According to r²SCAN+rVV10, CaNi in R-3m (remark: metallic, and in good metals electrons carry most of the heat) has a B/G of 2.13, a v_l of 4.12 km s⁻¹, a transverse acoustic velocity of 2.21 km s⁻¹, a mean sound velocity v_m of 2.47 km s⁻¹, a Θ_D of 254 K and a minimum lattice thermal conductivity κ_min of 0.57 W m-1 K-1.
At the a dielectric-dependent hybrid + SOC level, KNbO3/Ba0.5Ca0.5HfO3 on KNbO3(001) shows a VBO (KNbO3 relative to Ba0.5Ca0.5HfO3) of 0.336 eV, a theoretical band gap of KNbO3 of 2.889 eV and a theoretical band gap of Ba0.5Ca0.5HfO3 of 5.929 eV.